Calculated properties

With HSE, we obtain for HfO₁₇V₆ (#5) a total spin moment of 0.00 μB/formula unit. Calculations on N₄SiTi₆ (#63) with r²SCAN yield a total spin moment of 0.00 μB/formula unit. With GGA-PBE, we obtain for Ba2As (P-3m1) a total spin moment of 0.00 μB/formula unit. Calculations on Fe6CoSi7 (P4/mmm) with HSE (remark: another spin order may be lower) yield a total spin moment of 0.98 μB/formula unit. With AM05+SOC, we obtain for CeCuSi (#194) a total spin moment of 0.82 μB/formula unit. With r²SCAN+rVV10, we obtain for Mg₃Rb₂Te₄ (#21) a total spin moment of 0.00 μB/formula unit. With r²SCAN+rVV10, we obtain for CsHf11Bi3 (P-3m1) a total spin moment of 0.00 μB/formula unit. Calculations on AsPPd (#9) with r²SCAN yield a total spin moment of 0.00 μB/formula unit. With r²SCAN+rVV10, we obtain for Br₅Mg₄Sb (#141) a total spin moment of 0.00 μB/formula unit. Calculations on Ca₁₂Ni₂Pb₃ (#139) with r²SCAN yield a total spin moment of 0.00 μB/formula unit. Calculations on GaTeY₂ (#63) with HSE yield a total spin moment of 0.00 μB/formula unit. With GGA-PBEsol, we obtain for AgCuMn₂Se₈Sn₂Zn₂ (#5) (remark: another spin order may be lower) a total spin moment of 8.47 μB/formula unit. Calculations on CrF₇Sn (#127) with r²SCAN+U+rVV10 yield a total spin moment of 0.00 μB/formula unit. Calculations on V3NiSb4 (Cmcm) with r²SCAN yield a total spin moment of 0.00 μB/formula unit. With PBE0, we obtain for CsGaF4 (P4/mmm) a total spin moment of 0.00 μB/formula unit. With r²SCAN, we obtain for PuSb₃ (#12) a total spin moment of 0.00 μB/formula unit. Calculations on Ru₂Ta₃V (#65) with r²SCAN+rVV10 yield a total spin moment of 0.00 μB/formula unit. With r²SCAN+D4, we obtain for MoS₈W (#7) a total spin moment of 0.00 μB/formula unit. Calculations on CrInMnO₄ (#74) with r²SCAN+U yield a total spin moment of 0.00 μB/formula unit. Calculations on SnZr₂ (#129) with r²SCAN yield a total spin moment of 0.00 μB/formula unit. Calculations on CrHf₃Se₈ (#164) with LDA (remark: another spin order may be lower) yield a total spin moment of 2.44 μB/formula unit. With r²SCAN, we obtain for Cu₃MgNa₂O₆ (#2) a total spin moment of 0.00 μB/formula unit. Calculations on Al₇Fe₉In₅ (#1) with HSE (remark: another spin order may be lower) yield a total spin moment of 21.66 μB/formula unit. Calculations on TiVO4 (Pc) with LDA+U yield a total spin moment of 1.00 μB/formula unit. Calculations on B₁₀Er₃Mo₂ (#10) with GGA-PBE (remark: 4f moments left out) yield a total spin moment of 0.00 μB/formula unit. Calculations on NaCrF4 (P-421m) with r²SCAN yield a total spin moment of 0.00 μB/formula unit. Calculations on Co₂Ni₂PbU (#44) with BEEF-vdW yield a total spin moment of 0.00 μB/formula unit. Calculations on LiO₆P₂Ru (#146) with r²SCAN+SOC (remark: another spin order may be lower) yield a total spin moment of 0.98 μB/formula unit. Calculations on Hf₂Pb₂S (#164) with r²SCAN yield a total spin moment of 0.00 μB/formula unit. With MS0, we obtain for GaMn₂Ta (#123) (remark: doubtful: it relaxed to a cell whose proportions differ from the given one's by over 8%) a total spin moment of 1.90 μB/formula unit. Calculations on O₄VZn₂ (#227) with BEEF-vdW (remark: another spin order may be lower) yield a total spin moment of 1.00 μB/formula unit. Calculations on AgCl₄Sc (#13) with r²SCAN+D4 yield a total spin moment of 0.00 μB/formula unit.